## LaBi2O4Br in P4/mmm
r2SCAN results
electron DOS mass mde: 0.31 m0
effective DOS Nc (T = 300 K): 4.3e+18 cm^-3
CB1–CB2 separation: 1.96 eV
mh: 1.1 m0
DOS effective mass m*_DOS (holes): 1.9 m0
hole effective density of states (Nv) at 300 K: 6.5e+19 cm^-3

## tetragonal Cs₂InV₂F₇ in I4/mmm
r²SCAN+U results
electron DOS mass mde: 2.5 m0
effective DOS Nc (T = 300 K): 9.7e+19 cm^-3
energy difference from the first conduction band to the next with the same spin: 0.00 eV
DOS effective mass m*_DOS (holes): 48 m0
hole effective density of states (Nv) at 300 K: 8.2e+21 cm^-3
energy offset ΔE to the next same-spin valence band: 0.00 eV

## Tl3HoEr2Te6 in C2/m
r²SCAN+rVV10 results
electron DOS mass mde: 2.9 m0
effective DOS Nc (T = 300 K): 1.2e+20 cm^-3
CB1–CB2 separation: 0.08 eV
mh: 0.22 m0
DOS effective mass m*_DOS (holes): 0.22 m0
hole effective density of states (Nv) at 300 K: 2.6e+18 cm^-3

## triclinic C₁₂H₂₆Cl₂N₂O₄Pd in P1̄
r²SCAN+rVV10 results
electron DOS mass mde: 10 m0
effective DOS Nc (T = 300 K): 8e+20 cm^-3
CB1–CB2 separation: 2.88 eV
mh: 37 m0
DOS effective mass m*_DOS (holes): 13 m0
hole effective density of states (Nv) at 300 K: 1.2e+21 cm^-3

## triclinic La₂CoRuO₈ in P1̄
r²SCAN+U results
electron DOS mass mde: 1.8 m0
effective DOS Nc (T = 300 K): 5.9e+19 cm^-3
energy difference from the first conduction band to the next with the same spin: 0.25 eV
mh: 3.3 m0
DOS effective mass m*_DOS (holes): 5.1 m0
hole effective density of states (Nv) at 300 K: 2.9e+20 cm^-3

## cubic K₂CeUO₆ in Fm3̄m
r2SCAN results
electron DOS mass mde: 34 m0
effective DOS Nc (T = 300 K): 5e+21 cm^-3
CB1–CB2 separation: 0.10 eV
mh: 1.1 m0
DOS effective mass m*_DOS (holes): 3.4 m0
hole effective density of states (Nv) at 300 K: 1.6e+20 cm^-3

## triclinic C₇H₇N₃O₂S in P1̄
r²SCAN+rVV10 results
electron DOS mass mde: 4.7 m0
effective DOS Nc (T = 300 K): 2.6e+20 cm^-3
CB1–CB2 separation: 0.25 eV
mh: 8.6 m0
DOS effective mass m*_DOS (holes): 6.9 m0
hole effective density of states (Nv) at 300 K: 4.5e+20 cm^-3

## triclinic RbAsIF₃ in P1̄
r2SCAN results
electron DOS mass mde: 3.1 m0
effective DOS Nc (T = 300 K): 1.4e+20 cm^-3
CB1–CB2 separation: 0.00 eV
mh: 5.5 m0
DOS effective mass m*_DOS (holes): 8.2 m0
hole effective density of states (Nv) at 300 K: 5.9e+20 cm^-3

## monoclinic NaY(PO₄)F in C2/m
r2SCAN results
electron DOS mass mde: 0.53 m0
effective DOS Nc (T = 300 K): 9.6e+18 cm^-3
CB1–CB2 separation: 0.65 eV
mh: 7.8 m0
DOS effective mass m*_DOS (holes): 13 m0
hole effective density of states (Nv) at 300 K: 1.1e+21 cm^-3

## monoclinic Ca₂MnAl₂Si₃O₁₃ in P2₁/m
r²SCAN+U results
electron DOS mass mde: 11 m0
effective DOS Nc (T = 300 K): 9.2e+20 cm^-3
energy difference from the first conduction band to the next with the same spin: 0.02 eV
absolute energy difference between the majority- and minority-spin conduction band edges: 0.53 eV
mh: 19 m0
DOS effective mass m*_DOS (holes): 17 m0

## orthorhombic CsMgNpF₆ in Imma
r2SCAN results
electron DOS mass mde: 37 m0
effective DOS Nc (T = 300 K): 5.7e+21 cm^-3
energy difference from the first conduction band to the next with the same spin: 0.17 eV
DOS effective mass m*_DOS (holes): 32 m0
hole effective density of states (Nv) at 300 K: 4.6e+21 cm^-3
energy offset ΔE to the next same-spin valence band: 0.09 eV

## rhombohedral BaBi₃Fe₃TiO₁₂ in R3
r²SCAN+U results
electron DOS mass mde: 8.6 m0
effective DOS Nc (T = 300 K): 6.3e+20 cm^-3
energy difference from the first conduction band to the next with the same spin: 0.08 eV
mh: 8.9 m0
DOS effective mass m*_DOS (holes): 12 m0
hole effective density of states (Nv) at 300 K: 1.1e+21 cm^-3